Calculated properties

| Crystal | Functional | Result |
|---|---|---|
| fcc Al(110)/tetragonal Na$_{3}$PaF$_{8}$(110) stack | r2SCAN+rVV10 | minimum atom–atom distance between film and substrate 1.82 Å; interface dipole potential step ΔV 0.783 eV |
| monoclinic Bi$_{2}$Se$_{3}$O$_{10}$(11$\bar{1}$)/TiO$_{2}$(100) [P4$_{2}$/mnm] stack | r2SCAN+rVV10 | minimum atom–atom distance between film and substrate 2.02 Å |
| P3221 SiO2(10-10) on R-3c Ga2O3(01-12) | r2SCAN+rVV10 | minimum atom–atom distance between film and substrate 1.64 Å |
| hexagonal NiSb(10$\bar{1}$1)/monoclinic SrGa$_{4}$O$_{7}$(110) stack | r2SCAN+rVV10 | minimum atom–atom distance between film and substrate 1.83 Å; interface dipole potential step ΔV 0.55 eV |
| hexagonal Cr$_{2}$AlC(0001)/cubic BaO(100) stack | r2SCAN+rVV10 | minimum atom–atom distance between film and substrate 1.76 Å; interface dipole potential step ΔV 3.14 eV |
| CsCl-type NdZn(111)/orthorhombic AlInN$_{2}$(100) [wurtzite (11-20)] stack, coincidence cell 2 | r2SCAN+rVV10 | minimum atom–atom distance between film and substrate 1.95 Å; interface dipole potential step ΔV -0.352 eV |
| I4/mmm VNi3(101) on I-42d CuBSe2(103) | r2SCAN+rVV10 | minimum atom–atom distance between film and substrate 1.96 Å; interface dipole potential step ΔV -0.645 eV |
| P63/mmc Hf(0001) on R-3m Bi2Te3(0001) | r2SCAN+rVV10 | minimum atom–atom distance between film and substrate 2.78 Å |
| I-43d Bi4Ge3O12(110) on R-3 ZnTiO3(10-14) | r2SCAN+rVV10 | minimum atom–atom distance between film and substrate 1.77 Å |
| I4/mcm CuAl2(101) on P-4m2 AlInP2(100) [zincblende (110)] | r2SCAN+rVV10 | minimum atom–atom distance between film and substrate 2.32 Å; interface dipole potential step ΔV 0.0676 eV |
| P63/mmc TaS2(0001) on R-3m NaTlO2(10-14) | r2SCAN+rVV10 | minimum atom–atom distance between film and substrate 3.08 Å; interface dipole potential step ΔV 0.789 eV |
| tetragonal TiAl$_{3}$(001)/zinc-blende ZnTe(100) stack | r2SCAN+rVV10 | minimum atom–atom distance between film and substrate 2.66 Å; interface dipole potential step ΔV -1.43 eV |
| rutile IrO$_{2}$(101)/hexagonal MgTe(10$\bar{1}$0) stack | r2SCAN+rVV10 | minimum atom–atom distance between film and substrate 1.94 Å; interface dipole potential step ΔV -0.199 eV |
| Fm-3m TiN(100) on I4/mmm Ca4As2O(001) | r2SCAN+rVV10 | minimum atom–atom distance between film and substrate 2.52 Å; interface dipole potential step ΔV 0.231 eV |
| Pbam Y4C5(010) on I41/a BaMoO4(101) | r2SCAN+rVV10 | minimum atom–atom distance between film and substrate 2.30 Å; interface dipole potential step ΔV 1.44 eV |
| I4/mmm Pt2Si(100) on Fm-3m GeTe(100) | r2SCAN+rVV10 | minimum atom–atom distance between film and substrate 2.46 Å; interface dipole potential step ΔV 0.86 eV |
| Pm-3m FeCo(110) on Pnma BaH2(100) | r2SCAN+rVV10 | minimum atom–atom distance between film and substrate 1.68 Å; interface dipole potential step ΔV 2.21 eV |
| P4/nmm WO3(001) on P4/nmm CaHBr(001) | r2SCAN+rVV10 | minimum atom–atom distance between film and substrate 2.56 Å |
| Pm-3m PrHg(110) on Fm-3m PbTe(110) | r2SCAN+rVV10 | minimum atom–atom distance between film and substrate 3.15 Å; interface dipole potential step ΔV -0.701 eV |
| fcc Pt(100)/cubic BaSnO$_{3}$(100) stack | r2SCAN+rVV10 | minimum atom–atom distance between film and substrate 2.10 Å; interface dipole potential step ΔV 0.930 eV |